Compound, Symmetry, Functional, Result
CoSn, P6/mmm, r2SCAN meta-GGA, sum of the elastic compliance constants s11 and s12 at 0 K 3.94 1/TPa; elastic compliance constant s13 at T = 0 K -0.88 1/TPa; elastic compliance constant s33 at T = 0 K 5.08 1/TPa
3R-niobium(IV) sulfide, -, r2SCAN+rVV10, sum of the elastic compliance constants s11 and s12 at 0 K 4.05 1/TPa; elastic compliance constant s13 at T = 0 K -0.73 1/TPa; elastic compliance constant s33 at T = 0 K 22.6 1/TPa
wurtzite GaP, P63mc, r2SCAN meta-GGA, sum of the elastic compliance constants s11 and s12 at 0 K 4.76 1/TPa; elastic compliance constant s13 at T = 0 K -0.80 1/TPa; elastic compliance constant s33 at T = 0 K 5.35 1/TPa
Cu2SiS3, Cmc21, r2SCAN meta-GGA, elastic compliance constant s11 at T = 0 K 9.32 1/TPa; elastic compliance constant s22 at T = 0 K 9.42 1/TPa; elastic compliance constant s33 at T = 0 K 6.59 1/TPa; elastic compliance constant s12 at T = 0 K -3.64 1/TPa; elastic compliance constant s13 at T = 0 K -1.53 1/TPa; elastic compliance constant s23 at T = 0 K -1.66 1/TPa
BaPd5, P6/mmm, r2SCAN meta-GGA, sum of the elastic compliance constants s11 and s12 at 0 K 7.10 1/TPa; elastic compliance constant s13 at T = 0 K -3.27 1/TPa; elastic compliance constant s33 at T = 0 K 8.18 1/TPa
calcium ferrite-type magnesium aluminium oxide, -, r2SCAN meta-GGA, elastic compliance constant s11 at T = 0 K 3.46 1/TPa; elastic compliance constant s22 at T = 0 K 2.11 1/TPa; elastic compliance constant s33 at T = 0 K 2.66 1/TPa; elastic compliance constant s12 at T = 0 K -0.48 1/TPa; elastic compliance constant s13 at T = 0 K -1.06 1/TPa; elastic compliance constant s23 at T = 0 K -0.17 1/TPa
CuGa2AsTe2, I-4m2, r2SCAN+rVV10, sum of the elastic compliance constants s11 and s12 at 0 K 11.2 1/TPa; elastic compliance constant s13 at T = 0 K -5.81 1/TPa; elastic compliance constant s33 at T = 0 K 16.9 1/TPa